Calculated properties

compound, symmetry, system, functional, remark, result
NiZn5O6, C2/m, sheared by +3% between the [100] and [010] axes, AM05, -, highest spin magnetic moment among all atomic sites 1.492 μ_B
BiGaNi2Zr2, I-42d, "(101) facet, Ni-terminated, with ZrBi, Ni and ZrGa beneath, from the bulk band edges", HSE06, -, surface ionisation energy 4.3 eV
Si3B4, P-1, -, r2SCAN, -, D_calc 2.44 g/cm^3; E_hull (compound itself excluded from the hull) 74 meV per atom; cohesive energy Ec 5.50 eV/atom; Fermi-level density of states 0.05 per eV per atom
Pb2Ti3O8, P-1, "Ga substituting for Pb, 1 in 4", PBEsol, -, energy of substitution 0.3 eV
Ti2Ru3Ga, P-3m1, -, r2SCAN, -, modulus of rigidity (G) 102 GPa; Young modulus 267 GPa; Poisson's ratio 0.31; D_calc 9.23 g/cm^3; hydrostatic bulk modulus 231 GPa; universal anisotropy index (5G_V/GR + KV/KR − 6) 0.02
Fe5O13P3, P21/m, -, r2SCAN+U, -, V/N 12 Å³ per atom
ordered Ba0.5Sr0.5CuAs2, Amm2, -, r2SCAN, -, elastic constant C11 114 GPa; elastic constant C12 56.9 GPa; elastic constant C13 31.4 GPa; elastic constant C22 95.6 GPa; elastic constant C23 40.2 GPa; elastic constant C33 120 GPa
stannite CdCu2SiTe4, -, -, phonons at Γ and the response to a field (r2SCAN+rVV10), -, DC dielectric constant specified in the AMSET settings 12.5; effective PO phonon energy ħω_PO 19 meV
beta-uranium disilicide, P6/mmm, -, r2SCAN, -, spectral reflectance R(λ) at 450 nm 49 %; spectral reflectance R(λ) at 550 nm 54 %; spectral reflectance R(λ) at 633 nm 57 %; spectral reflectance R(λ) at 650 nm 58 %
Pt2Pd3V, Cmmm, -, r2SCAN, -, plasma energy ħω_p 4.55 eV; rms electron group velocity at EF 3.45 ×10⁵ m/s; ρ0λ product 9.39 ×10⁻¹⁶ Ω m²; plasma frequency along the direction where it is lowest 3.62 eV; ħω_p (max) 5.22 eV; resistivity × MFP along the best axis 7.20 ×10⁻¹⁶ Ω m²
C22H38Cl2O8P2Pt, P-1, -, r2SCAN+rVV10, -, P 3p orbital occupancy per atom 2.4; centre of gravity of the occupied P 3p states with respect to the top of the valence band -4.43 eV; O 2p orbital occupancy per atom 4.4; centre of gravity of the occupied O 2p states with respect to the top of the valence band -4.02 eV; Cl 3p orbital occupancy per atom 5.5; centre of gravity of the occupied Cl 3p states with respect to the top of the valence band -2.10 eV
TaVPt2, P4/mmm, -, r2SCAN, -, DOS at EF 0.68 per eV per atom
Al2SSe2, Imm2, -, r2SCAN, -, effective mass of electrons 0.38 m_e
PtBaAs, I41md, -, r2SCAN+rVV10, -, real permittivity ε′ at 633 nm -2.1; Im(ε) at 633 nm 14
Cu4AgNi2Ru, R-3m, -, SevenNet-0 (machine-learned potential), -, V/N 13 Å³ per atom
Al6W2Ti, C222, external pressure of 6 GPa, EAM (force field), -, V/N 16 Å³ per atom
Al4Ti2Zr3, C2/m, -, r2SCAN, -, DOS at EF 0.52 per eV per atom
Ga4ScYLa2, P4/mmm, -, r2SCAN, -, N(E) within ~0.2 eV of EF 0.515 states/eV per atom
SrNi2In5, Immm, -, r2SCAN, -, ε2 at 0.5 eV excluding the intraband (Drude) term 38; ε2 at 0.75 eV excluding the intraband (Drude) term 43; ε2 at 1 eV excluding the intraband (Drude) term 47; ε2 at 1.25 eV excluding the intraband (Drude) term 38; ε2 at 1.5 eV excluding the intraband (Drude) term 28; ε2 at 2 eV excluding the intraband (Drude) term 17
NiMgF6, R-3, -, r2SCAN+U, -, nearest-neighbour bond length d(Ni–F) 1.77 Å; nearest-neighbour bond length d(Mg–F) 1.99 Å
Mn2Er2C3, C2/m, -, r2SCAN, -, modulus of rigidity (G) 81 GPa; Young modulus 205 GPa
Al8Ru2Ni3Rh3, P4/mmm, "(001)-plane biaxial strain: +1%, cell clamped out of plane", SevenNet-0 (machine-learned potential), -, strain energy Es 2.763 meV per atom; mean in-plane stress σ∥ (positive = tensile) 3.289 GPa
AlGe, P-1, -, r2SCAN, -, Al 3p orbital occupancy per atom 1.8; occupied Al 3p band center relative to the Fermi level -4.64 eV; Ge 4s orbital occupancy per atom 1.3; occupied Ge 4s band center relative to the Fermi level -9.01 eV; Ge 4p orbital occupancy per atom 3.0; occupied Ge 4p band center relative to the Fermi level -3.37 eV
Ni2ThSi2, I4/mmm, -, PBEsol, -, modulus of rigidity (G) 80 GPa; Young modulus 207 GPa
AlRh4Si3, R3, -, r2SCAN, -, volume-normalized absorption cross section of a small nanosphere in water (400–700 nm) 9.8 μm²/μm³; volume-normalized absorption cross section of a small nanosphere in water (700–1350 nm) 5.8 μm²/μm³
A-site-ordered perovskite Fe4Cu3HoO12, Im-3, -, HSE06, 4f levels left out, calculated Eg^dir 2.05 eV
CsCl-type RuPu, Pm-3m, -, r2SCAN, -, mean atoms-in-molecules (AIM) charge on Pu 1.01 e; mean atoms-in-molecules (AIM) charge on Ru -1.01 e
BiP2O6, Cmcm, -, r2SCAN, -, N(EF) with SOC 0.05 per eV per atom
La3AgO6, P2/m, electrons, r2SCAN with spin–orbit coupling, -, thermopower at 900 K for a doping level of 1e+18 cm⁻³ -714 μV K⁻¹; thermopower at 900 K for a doping level of 1e+19 cm⁻³ -522 μV K⁻¹; thermopower at 900 K for a doping level of 1e+20 cm⁻³ -323 μV K⁻¹; thermopower at 900 K for a doping level of 1e+21 cm⁻³ -128 μV K⁻¹
CaV2O6 (calcium metavanadate), C2/m, "interstitial vanadium, defect formation energy minimized over growth conditions", r2SCAN with HSE06 band edges, -, formation energy in the +5 charge state with the Fermi level at the valence band maximum -8.43 eV; formation energy in the 0 charge state with the Fermi level at the valence band maximum 2.64 eV; formation energy in the -1 charge state with the Fermi level at the valence band maximum 6.20 eV
AlMg4, Immm, -, EAM (force field), -, lowest optical phonon frequency at Γ (imaginary shown as negative) 82.88 1/cm
BiLaSe, P4/nmm, "temperature: 300, grain: 20", r2SCAN, -, "four-phonon contribution to the total scattering rate of heat-carrying phonons at room temperature (BTE, r2SCAN) 11.3 %; mean free path above which phonons carry half of the heat at room temperature (Boltzmann transport, r²SCAN) 15.9 nm"